First-principles data

CuNi2(PO4)2 (P-1) / r2SCAN+U / net moment 0.00 μB/formula unit